formula  symmetry  functional  remark  p-type pinning energy E_pin(p) − E_VBM [eV]  n-type doping limit (E_CBM − EF) [eV]
ordered Ge0.3125Si0.6875  P1  r²SCAN with HSE06 band edges  -  -1.50  -0.99
cation-ordered rocksalt lithium orthoniobate  -  r²SCAN with HSE06 band edges  only lower bounds  1.36  0.14
Li1 S1 Tl1  P4/nmm  r²SCAN+rVV10 with HSE06 band edges  only lower bounds  -0.17  -0.08
Ag2 Ba1 Se4 Sn1  I222  r²SCAN+rVV10 with HSE06 band edges  -  -0.99  0.62